Simulation summary

Ba3In2H6P6O18 [R-3]
functional: r²SCAN
minimum H–P interatomic distance: 1.40 Å
minimum P–O interatomic distance: 1.51 Å
minimum In–O interatomic distance: 2.09 Å
minimum Ba–O interatomic distance: 2.75 Å

CuPtRhTa [I-4m2]
functional: r²SCAN
minimum Rh–Cu interatomic distance: 2.71 Å
minimum Ta–Pt interatomic distance: 2.71 Å
minimum Ta–Rh interatomic distance: 2.71 Å

Bi2Po2S [R-3m]
functional: r2SCAN+rVV10
minimum Bi–S interatomic distance: 3.02 Å
minimum Bi–Po interatomic distance: 3.11 Å

Sc3Pt4Al7 [C2/m]
functional: r²SCAN
minimum Pt–Al interatomic distance: 2.51 Å
minimum Sc–Pt interatomic distance: 2.86 Å

Zn4Co2Y [I4/mmm]
functional: r²SCAN
closest Co–Co contact distance: 2.45 Å
closest Zn–Zn contact distance: 2.50 Å
minimum Y–Zn interatomic distance: 2.81 Å

Zr3ZnC2 [P63/mmc]
functional: r²SCAN
minimum Zr–C interatomic distance: 2.26 Å
minimum Zr–Zn interatomic distance: 3.01 Å

potassium iodate [R3]
functional: r²SCAN
minimum I–O interatomic distance: 1.81 Å
minimum K–O interatomic distance: 2.75 Å

PtSrKO3 [C2/m]
functional: r²SCAN
minimum Pt–O interatomic distance: 1.94 Å
minimum Sr–O interatomic distance: 2.45 Å
minimum K–O interatomic distance: 2.70 Å